Q: What does r2SCAN+rVV10 give for C24H31KN4O16 (space group No. 2)?
A: The mean net atomic charge of K from Bader analysis is 0.90 e, the mean net atomic charge of C from Bader analysis is 0.37 e, the mean net atomic charge of O from Bader analysis is -0.83 e, the mean net atomic charge of N from Bader analysis is 0.33 e and the mean net atomic charge of H from Bader analysis is 0.07 e.

Q: What does r2SCAN give for Pd6AuAs (space group No. 12)?
A: The arsenic electric field gradient (V_zz) is -7.34 ×10²¹ V/m², the (V_xx − V_yy)/V_zz at the As site is 0.00, the magnitude of C_Q(As) is 55.2 MHz and the highest nuclear quadrupole resonance frequency of arsenic is 27.6 MHz.

Task: estimate the r2SCAN result for CsIO3 (space group No. 31).
Answer: NLO coefficient d_powder 4.53 pm/V, maximum SHG coefficient d for parallel pump and harmonic polarizations 7.52 pm/V and Miller's delta 0.431 pm/V

Q: What does r2SCAN+U give for Ca2TaVO6 (space group No. 14)?
A: The energy above the ground-state hull is 0.0 meV atom⁻¹, the theoretical density is 5.81 g/cm³ and the SOC-corrected formation energy is -3.240 eV per atom.

Task: estimate the BEEF-vdW result for TaMoN (space group P4/nmm) (at 6 GPa).
Answer: DOS within ~0.2 eV of E_F 0.268 states/eV per atom

Task: estimate the r2SCAN result for TaCrPt2 (space group No. 123).
Answer: electron occupation of the 5d subshell per tantalum atom 3.9, barycentre of the filled part of the Ta 5d band referenced to the Fermi energy -3.24 eV, electron occupation of the 3d subshell per chromium atom 5.1, barycentre of the filled part of the Cr 3d band referenced to the Fermi energy -1.90 eV, electron occupation of the 5d subshell per platinum atom 8.8 and barycentre of the filled part of the Pt 5d band referenced to the Fermi energy -4.36 eV

Task: estimate the r2SCAN result for Au5GeBi2 (space group No. 8).
Answer: reflectance at a wavelength of 450 nm 64 %, reflectance at a wavelength of 550 nm 67 %, reflectance at a wavelength of 633 nm 65 % and reflectance at a wavelength of 650 nm 65 %

Task: estimate the r2SCAN result for the (100) surface of Cs2PdAs2 (space group Cmcm).
Answer: E_surf 0.33 J m⁻²

Q: What does r2SCAN with HSE06's shift give for a-ZnO–GeO2–SnO2–In2O3 (56.2 mol% ZnO, 20.8 mol% GeO2, 18.7 mol% SnO2, 4.2 mol% In2O3) (remark: a learned potential made the glass)?
A: The RI at 633 nm is 1.992.

Q: What does r2SCAN with HSE06 band edges give for cubic perovskite SrSiO3?
A: The Fermi-level limit for hole doping measured upward from the top of the valence band is 0.86 eV and the depth of the n-type pinning level below E_C is 0.51 eV.

Task: estimate the r2SCAN+rVV10 result for AsTe2 (space group C2/m).
Answer: reflectance at a wavelength of 450 nm 66 %, reflectance at a wavelength of 550 nm 61 %, reflectance at a wavelength of 633 nm 61 % and reflectance at a wavelength of 650 nm 60 %

In experiments on ZnTe (F-43m), the longitudinal speed of sound is 3.8 km/s (298 K) and the Debye temperature is 223.2 K (0 K value from elastic constants).
Task: estimate the PBEsol result for ZnTe (space group F-43m).
Answer: longitudinal acoustic velocity (v_L) 3.79 km s⁻¹, transverse sound speed c_T 2.05 km s⁻¹ and θ_Debye 222 K

Task: estimate the r2SCAN result for Ta2Co2Rh (space group No. 127).
Answer: formation enthalpy -0.25 eV per atom

Task: estimate the r2SCAN result for Cs3Cu2O4 (space group Cmcm).
Answer: largest magnetic moment from the spin density integrated over an atomic sphere 0.57 Bohr magnetons

Task: estimate the r2SCAN+U shifted to the HSE06 gap result for NiGa(BO3)2 (space group No. 2).
Answer: static refractive index n(0) 2.22, optical dielectric constant 4.94, real part of the complex refractive index at 589 nm 2.62, birefringence in the long-wavelength limit 0.583, 589 nm birefringence 0.971 and direct optical absorption onset E_onset at 1 μm⁻¹ 2.20 eV

Task: estimate the r2SCAN+U result for stillwellite (CeSiBO5) (space group No. 144).
Answer: vib. free energy (50 K) 97 meV atom⁻¹, vib. free energy (100 K) 96 meV atom⁻¹, vib. free energy (200 K) 89 meV atom⁻¹, vib. free energy (298 K) 76 meV atom⁻¹, vib. free energy (600 K) 8 meV atom⁻¹ and vib. free energy (1000 K) -132 meV atom⁻¹

Task: estimate the r2SCAN result for Ta6RhPt (space group No. 200).
Answer: lightness in the CIE L*a*b* color space 84, CIE a* 0.00, CIELAB b* -4 and CIELAB chroma C* 4

Task: estimate the HSE06 with spin–orbit coupling result for the In0.1875Al0.25Ga0.5625N/InAlN (In content 12.5%) heterojunction on a (0001) GaN substrate (remark: this method failed a lab check: barrier for holes).
Answer: valence band offset of the first layer with respect to the second layer 0.434 eV

Task: estimate the Boltzmann equation in the hybrid HSE06 result for MgNiO2 (space group No. 166) (temperature: 300).
Answer: phonon ⟨Γ/ω⟩ at 300 K (HSE06, BTE) 1.19 % and relative coherence contribution to the lattice thermal conductivity at 300 K (BTE, HSE06) 1.18 %

Task: estimate the r2SCAN+rVV10 result for BaLaIr (space group P-3m1).
Answer: unscreened Drude plasma energy 3.01 eV, unscreened plasma energy (minimum over polarisation directions) 2.69 eV, lowest plasmon frequency 10.45 eV, solar absorptance of an opaque sample 55 %, visible light transmittance of a 10 nm film 56 % and width of the hyperbolic region 0.00 eV

Q: What does r2SCAN give for Mg2SiO4 (space group No. 70)?
A: The minimum silicon–oxygen bond distance d_min is 1.63 Å and the minimum magnesium–oxygen bond distance d_min is 1.99 Å.

Task: estimate the PET-OMAD-S (machine-learned potential) result for stannite Ag2CdGeSe4.
Answer: lowest ω_opt(Γ) (< 0 if imaginary) 27.84 cm-1, lattice thermal conductivity (κ_xx + κ_yy + κ_zz)/3 at 300 K 0.690 W/mK, κ_L (⊥ c, 300 K) 0.724 W/mK, lattice thermal conductivity parallel to c (300 K) 0.622 W/mK and direction-averaged lattice contribution to the thermal conductivity at 300 K with every element isotopically pure 0.694 W/mK

Q: What does r2SCAN+SOC give for In_Sb (site 1 of 2) in Y6Bi2Sb3Te (space group No. 2) (1 of 9 replaced)?
A: The DOS within ~0.4 eV of E_F is 0.219 states/eV per atom.

Q: What does PBEsol+DMFT give for Fe2CoGe (space group No. 216) ((110) biaxial strain, ε_∥ = +2%, ε_⊥ = 0)?
A: The largest long-lived d-shell local moment in the paramagnetic state is 2.491 Bohr magnetons and the max. instantaneous d moment is 2.709 Bohr magnetons.